With r²SCAN+rVV10, we obtain for C4H5CdClN2O3 [P21/c] an electron effective mass parallel to the layers of 12 mₑ, an electron DOS effective mass of 10 mₑ, a conduction-band effective DOS at 300 K of 8.3e+20 per cm³, an energy offset of the second conduction band from the first of 0.00 eV, an effective hole mass for density of states calculations of 29 mₑ and a valence band effective density of states N_v at 300 K of 3.8e+21 per cm³.

Calculations on AgSnAsSe3 [P21/m] with r²SCAN+rVV10 yield an electron effective mass parallel to the layers of 0.25 mₑ, an electron DOS effective mass of 0.82 mₑ, a conduction-band effective DOS at 300 K of 1.9e+19 per cm³, an energy offset of the second conduction band from the first of 0.35 eV, a m_h* of 0.51 mₑ and a hole effective mass parallel to the layers of 0.53 mₑ.

With r²SCAN+rVV10, we obtain for InSnF3 [Cmcm] an electron effective mass parallel to the layers of 0.44 mₑ, an electron DOS effective mass of 1.1 mₑ, a conduction-band effective DOS at 300 K of 2.8e+19 per cm³, an energy offset of the second conduction band from the first of 1.83 eV, a m_h* of 1.8 mₑ and a hole effective mass parallel to the layers of 2.0 mₑ.

Calculations on alpha-Cu(H2PO2)2 with r²SCAN+rVV10 yield an electron effective mass parallel to the layers of 11 mₑ, an electron DOS effective mass of 9.6 mₑ, a conduction-band effective DOS at 300 K of 7.5e+20 per cm³, an energy difference from the first conduction band to the next with the same spin of 0.00 eV, a ΔE from CBM to opposite-spin CBM of 3.43 eV and a m_h* of 7.0 mₑ.

Calculations on monoclinic RhAsS4 [C2/m] with r²SCAN+rVV10 yield an electron effective mass parallel to the layers of 0.40 mₑ, an electron DOS effective mass of 0.78 mₑ, a conduction-band effective DOS at 300 K of 1.7e+19 per cm³, an energy offset of the second conduction band from the first of 1.21 eV, a m_h* of 1.4 mₑ and a hole effective mass parallel to the layers of 1.3 mₑ.

Calculations on monoclinic SrSAt [C2/m] with r²SCAN+rVV10 yield an electron effective mass parallel to the layers of 1.4 mₑ, an electron DOS effective mass of 2.8 mₑ, a conduction-band effective DOS at 300 K of 1.2e+20 per cm³, an energy offset of the second conduction band from the first of 0.72 eV, a m_h* of 1.1 mₑ and a hole effective mass parallel to the layers of 1.4 mₑ.

With r²SCAN+rVV10, we obtain for orthorhombic AgHg2O2(NO3) [Pnma] an electron effective mass parallel to the layers of 0.46 mₑ, an electron DOS effective mass of 0.77 mₑ, a conduction-band effective DOS at 300 K of 1.7e+19 per cm³, an energy offset of the second conduction band from the first of 0.71 eV, a m_h* of 3.2 mₑ and a hole effective mass parallel to the layers of 2.5 mₑ.

Calculations on monoclinic YInBr6 [C2] with r²SCAN+rVV10 yield an electron effective mass parallel to the layers of 0.88 mₑ, an electron DOS effective mass of 0.91 mₑ, a conduction-band effective DOS at 300 K of 2.2e+19 per cm³, an energy offset of the second conduction band from the first of 1.73 eV, a m_h* of 2.1 mₑ and a hole effective mass parallel to the layers of 3.5 mₑ.

Calculations on orthorhombic GaOBr [Pca2_1] with r²SCAN+rVV10 yield an electron effective mass parallel to the layers of 0.37 mₑ, an electron DOS effective mass of 0.37 mₑ, a conduction-band effective DOS at 300 K of 5.7e+18 per cm³, an energy offset of the second conduction band from the first of 2.81 eV, a m_h* of 1.8 mₑ and a hole effective mass parallel to the layers of 1.2 mₑ.

Calculations on Na2Mg(H2P2O7)2·4H2O [P21/m] with r²SCAN+rVV10 yield an electron effective mass parallel to the layers of 0.54 mₑ, an electron DOS effective mass of 0.53 mₑ, a conduction-band effective DOS at 300 K of 9.7e+18 per cm³, an energy offset of the second conduction band from the first of 1.01 eV, a hole effective mass parallel to the layers of 47 mₑ and an effective hole mass for density of states calculations of 16 mₑ.

With r²SCAN+rVV10, we obtain for triclinic V2P4S13 [P-1] an electron effective mass parallel to the layers of 36 mₑ, an electron DOS effective mass of 13 mₑ, a conduction-band effective DOS at 300 K of 1.2e+21 per cm³, an energy difference from the first conduction band to the next with the same spin of 0.00 eV, a ΔE from CBM to opposite-spin CBM of 0.00 eV and a m_h* of 8.5 mₑ.

Calculations on monoclinic PaTiCl6 [C2/m] with r²SCAN+U+rVV10 yield an electron effective mass parallel to the layers of 3.0 mₑ, an electron DOS effective mass of 7.5 mₑ, a conduction-band effective DOS at 300 K of 5.1e+20 per cm³, an energy difference from the first conduction band to the next with the same spin of 0.02 eV, a ΔE from CBM to opposite-spin CBM of 0.47 eV and a m_h* of 33 mₑ.

Calculations on monoclinic (NH4)3Zr2(SO4)F9·2H2O [C2/m] with r²SCAN+rVV10 yield an electron effective mass parallel to the layers of 36 mₑ, an electron DOS effective mass of 18 mₑ, a conduction-band effective DOS at 300 K of 1.8e+21 per cm³, an energy offset of the second conduction band from the first of 0.00 eV, a m_h* of 25 mₑ and a hole effective mass parallel to the layers of 16 mₑ.

Calculations on monoclinic NpSnCl5 [P2_1/m] with r²SCAN+rVV10 yield an electron effective mass parallel to the layers of 1.7 mₑ, an electron DOS effective mass of 2.2 mₑ, a conduction-band effective DOS at 300 K of 8.4e+19 per cm³, an energy difference from the first conduction band to the next with the same spin of 0.05 eV, an effective hole mass for density of states calculations of 19 mₑ and a valence band effective density of states N_v at 300 K of 2.1e+21 per cm³.

With r²SCAN+rVV10, we obtain for monoclinic LiRhCl4 [P2/m] an electron effective mass parallel to the layers of 1.2 mₑ, an electron DOS effective mass of 4.1 mₑ, a conduction-band effective DOS at 300 K of 2.1e+20 per cm³, an energy offset of the second conduction band from the first of 0.48 eV, a m_h* of 2.9 mₑ and a hole effective mass parallel to the layers of 2.3 mₑ.

With r²SCAN+rVV10, we obtain for orthorhombic LiCuPaTe3 [Cmcm] an electron effective mass parallel to the layers of 4.8 mₑ, an electron DOS effective mass of 8.0 mₑ, a conduction-band effective DOS at 300 K of 5.7e+20 per cm³, an energy difference from the first conduction band to the next with the same spin of 0.00 eV, a m_h* of 0.78 mₑ and a hole effective mass parallel to the layers of 0.57 mₑ.